First-principles data

rhombohedral Ba3ScRhO6 (space group R-3c, rhombohedral), at 300 K by DFT-r2SCAN → upper cut-off frequency enclosing 50% of the integrated spectral thermal conductivity κ(ω) for 100 nm grains 82 cm^-1, upper cut-off frequency enclosing 90% of the integrated spectral thermal conductivity κ(ω) for 100 nm grains 277 cm^-1
KNa2YSi6O15 (space group Imma), at 300 K by DFT-r2SCAN → upper cut-off frequency enclosing 90% of the integrated spectral thermal conductivity κ(ω) for 100 nm grains 245 cm^-1
monoclinic HfZrS4 (space group C2/m, monoclinic), at 300 K by r2SCAN+rVV10 → upper cut-off frequency enclosing 50% of the integrated spectral thermal conductivity κ(ω) for 100 nm grains 71 cm^-1, upper cut-off frequency enclosing 90% of the integrated spectral thermal conductivity κ(ω) for 100 nm grains 151 cm^-1
orthorhombic Hf2O(PO4)2 (space group Cmce, orthorhombic), at 300 K by DFT-r2SCAN → upper cut-off frequency enclosing 50% of the integrated spectral thermal conductivity κ(ω) for 100 nm grains 77 cm^-1, upper cut-off frequency enclosing 90% of the integrated spectral thermal conductivity κ(ω) for 100 nm grains 236 cm^-1
monoclinic Ca2ZnPN (space group P21/m, monoclinic), at 600 K by DFT-r2SCAN → upper cut-off frequency enclosing 50% of the integrated spectral thermal conductivity κ(ω) for 100 nm grains 80 cm^-1, upper cut-off frequency enclosing 90% of the integrated spectral thermal conductivity κ(ω) for 100 nm grains 207 cm^-1
monoclinic AgGeTeO6 (space group C2/c, monoclinic), at 600 K by DFT-r2SCAN → upper cut-off frequency enclosing 50% of the integrated spectral thermal conductivity κ(ω) for 100 nm grains 77 cm^-1, upper cut-off frequency enclosing 90% of the integrated spectral thermal conductivity κ(ω) for 100 nm grains 270 cm^-1
cubic Co2Pd2O7 (space group Fd-3m, cubic), at 300 K by r2SCAN+U → upper cut-off frequency enclosing 50% of the integrated spectral thermal conductivity κ(ω) for 100 nm grains 104 cm^-1, upper cut-off frequency enclosing 90% of the integrated spectral thermal conductivity κ(ω) for 100 nm grains 281 cm^-1
tetragonal BaHI (space group P4/nmm, tetragonal), at 300 K by r2SCAN+rVV10 → upper cut-off frequency enclosing 50% of the integrated spectral thermal conductivity κ(ω) for 100 nm grains 57 cm^-1, upper cut-off frequency enclosing 90% of the integrated spectral thermal conductivity κ(ω) for 100 nm grains 86 cm^-1
GaCr5Se8 (space group F-43m), at 600 K by DFT-r2SCAN → upper cut-off frequency enclosing 50% of the integrated spectral thermal conductivity κ(ω) for 100 nm grains 54 cm^-1, upper cut-off frequency enclosing 90% of the integrated spectral thermal conductivity κ(ω) for 100 nm grains 120 cm^-1
monoclinic TiAs2O7 (space group P21/c, monoclinic), at 300 K by DFT-r2SCAN → upper cut-off frequency enclosing 50% of the integrated spectral thermal conductivity κ(ω) for 100 nm grains 73 cm^-1, upper cut-off frequency enclosing 90% of the integrated spectral thermal conductivity κ(ω) for 100 nm grains 262 cm^-1
cubic BaF2 (space group Fm-3m, cubic), at 300 K by DFT-r2SCAN → upper cut-off frequency enclosing 50% of the integrated spectral thermal conductivity κ(ω) for 100 nm grains 71 cm^-1, upper cut-off frequency enclosing 90% of the integrated spectral thermal conductivity κ(ω) for 100 nm grains 189 cm^-1
TeSe3O (space group P1), at 300 K by r2SCAN+rVV10 → upper cut-off frequency enclosing 50% of the integrated spectral thermal conductivity κ(ω) for 100 nm grains 26 cm^-1, upper cut-off frequency enclosing 90% of the integrated spectral thermal conductivity κ(ω) for 100 nm grains 95 cm^-1
orthorhombic EuZrS3 (space group Pnma, orthorhombic), at 600 K by DFT-r2SCAN → upper cut-off frequency enclosing 50% of the integrated spectral thermal conductivity κ(ω) for 100 nm grains 65 cm^-1, upper cut-off frequency enclosing 90% of the integrated spectral thermal conductivity κ(ω) for 100 nm grains 196 cm^-1
rhombohedral KAl(CO3)2 (space group R-3, rhombohedral), at 300 K by DFT-r2SCAN → upper cut-off frequency enclosing 50% of the integrated spectral thermal conductivity κ(ω) for 100 nm grains 101 cm^-1, upper cut-off frequency enclosing 90% of the integrated spectral thermal conductivity κ(ω) for 100 nm grains 311 cm^-1
orthorhombic Y2CrSbO7 (space group Imma, orthorhombic), at 600 K by r2SCAN+U → upper cut-off frequency enclosing 50% of the integrated spectral thermal conductivity κ(ω) for 100 nm grains 84 cm^-1, upper cut-off frequency enclosing 90% of the integrated spectral thermal conductivity κ(ω) for 100 nm grains 414 cm^-1
orthorhombic Ba2Mn2O5 (space group Pbam, orthorhombic), at 300 K by r2SCAN+U → upper cut-off frequency enclosing 50% of the integrated spectral thermal conductivity κ(ω) for 100 nm grains 80 cm^-1, upper cut-off frequency enclosing 90% of the integrated spectral thermal conductivity κ(ω) for 100 nm grains 261 cm^-1
NiSnO3 (space group R-3), at 300 K by r2SCAN+U → upper cut-off frequency enclosing 50% of the integrated spectral thermal conductivity κ(ω) for 100 nm grains 94 cm^-1, upper cut-off frequency enclosing 90% of the integrated spectral thermal conductivity κ(ω) for 100 nm grains 229 cm^-1
BaNi2Sn2O7 (space group I4/mmm), at 300 K by r2SCAN+U → upper cut-off frequency enclosing 50% of the integrated spectral thermal conductivity κ(ω) for 100 nm grains 128 cm^-1, upper cut-off frequency enclosing 90% of the integrated spectral thermal conductivity κ(ω) for 100 nm grains 278 cm^-1
hexagonal antiperovskite Ba3BiN, at 300 K by r2SCAN+rVV10 → upper cut-off frequency enclosing 50% of the integrated spectral thermal conductivity κ(ω) for 100 nm grains 47 cm^-1, upper cut-off frequency enclosing 90% of the integrated spectral thermal conductivity κ(ω) for 100 nm grains 253 cm^-1
erniggliite (Tl2SnAs2S6), at 300 K by r2SCAN+rVV10 → upper cut-off frequency enclosing 50% of the integrated spectral thermal conductivity κ(ω) for 100 nm grains 62 cm^-1, upper cut-off frequency enclosing 90% of the integrated spectral thermal conductivity κ(ω) for 100 nm grains 300 cm^-1
monoclinic CsRbAuSb (space group P21/m, monoclinic), at 300 K by r2SCAN+rVV10 → upper cut-off frequency enclosing 50% of the integrated spectral thermal conductivity κ(ω) for 100 nm grains 22 cm^-1, upper cut-off frequency enclosing 90% of the integrated spectral thermal conductivity κ(ω) for 100 nm grains 64 cm^-1
LiAlP2S6 (space group C2/c), at 300 K by r2SCAN+rVV10 → upper cut-off frequency enclosing 50% of the integrated spectral thermal conductivity κ(ω) for 100 nm grains 61 cm^-1, upper cut-off frequency enclosing 90% of the integrated spectral thermal conductivity κ(ω) for 100 nm grains 139 cm^-1
trigonal TlMnAs3S6 (space group P31c, trigonal), at 300 K by DFT-r2SCAN → upper cut-off frequency enclosing 50% of the integrated spectral thermal conductivity κ(ω) for 100 nm grains 56 cm^-1, upper cut-off frequency enclosing 90% of the integrated spectral thermal conductivity κ(ω) for 100 nm grains 290 cm^-1
monoclinic BaCr4S7 (space group P21/c, monoclinic), at 300 K by DFT-r2SCAN → upper cut-off frequency enclosing 50% of the integrated spectral thermal conductivity κ(ω) for 100 nm grains 84 cm^-1, upper cut-off frequency enclosing 90% of the integrated spectral thermal conductivity κ(ω) for 100 nm grains 206 cm^-1
orthorhombic Mg2GeSiN4 (space group Pmn21, orthorhombic), at 300 K by DFT-r2SCAN → upper cut-off frequency enclosing 50% of the integrated spectral thermal conductivity κ(ω) for 100 nm grains 147 cm^-1, upper cut-off frequency enclosing 90% of the integrated spectral thermal conductivity κ(ω) for 100 nm grains 336 cm^-1
Ba4Te3Se (space group Cmmm), at 300 K by r2SCAN+rVV10 → upper cut-off frequency enclosing 50% of the integrated spectral thermal conductivity κ(ω) for 100 nm grains 52 cm^-1, upper cut-off frequency enclosing 90% of the integrated spectral thermal conductivity κ(ω) for 100 nm grains 86 cm^-1
orthorhombic MnCr2TeO8 (space group Cmmm, orthorhombic), at 600 K by r2SCAN+U → upper cut-off frequency enclosing 50% of the integrated spectral thermal conductivity κ(ω) for 100 nm grains 140 cm^-1, upper cut-off frequency enclosing 90% of the integrated spectral thermal conductivity κ(ω) for 100 nm grains 340 cm^-1
monoclinic PtAsS4 (space group C2/m, monoclinic), at 300 K by r2SCAN+rVV10 → upper cut-off frequency enclosing 50% of the integrated spectral thermal conductivity κ(ω) for 100 nm grains 71 cm^-1, upper cut-off frequency enclosing 90% of the integrated spectral thermal conductivity κ(ω) for 100 nm grains 168 cm^-1
SrGa4S7 (space group Pmn21), at 600 K by DFT-r2SCAN → upper cut-off frequency enclosing 50% of the integrated spectral thermal conductivity κ(ω) for 100 nm grains 32 cm^-1, upper cut-off frequency enclosing 90% of the integrated spectral thermal conductivity κ(ω) for 100 nm grains 165 cm^-1
monoclinic Zn(IO3)2 (space group P21, monoclinic), at 300 K by DFT-r2SCAN → upper cut-off frequency enclosing 50% of the integrated spectral thermal conductivity κ(ω) for 100 nm grains 44 cm^-1, upper cut-off frequency enclosing 90% of the integrated spectral thermal conductivity κ(ω) for 100 nm grains 136 cm^-1
NaCrSi2O6 pyroxene, at 300 K by r2SCAN+U → upper cut-off frequency enclosing 50% of the integrated spectral thermal conductivity κ(ω) for 100 nm grains 119 cm^-1, upper cut-off frequency enclosing 90% of the integrated spectral thermal conductivity κ(ω) for 100 nm grains 349 cm^-1
orthorhombic Sr3VN3 (space group Cmcm, orthorhombic), at 600 K by DFT-r2SCAN → upper cut-off frequency enclosing 50% of the integrated spectral thermal conductivity κ(ω) for 100 nm grains 65 cm^-1, upper cut-off frequency enclosing 90% of the integrated spectral thermal conductivity κ(ω) for 100 nm grains 280 cm^-1